crystal & space group & case & method & sub-direct-gap refractive index n(1550 nm) & birefringence at 1550 nm (if below the direct band gap) \\
\hline
GaAl$_2$Sb$_3$ & Cc, #9 & gap: HSE06, wavelength: 1550, thickness: 500 & r²SCAN with independent particles and HSE06's gap, at 1550 nm & 3.367 & 0.006 \\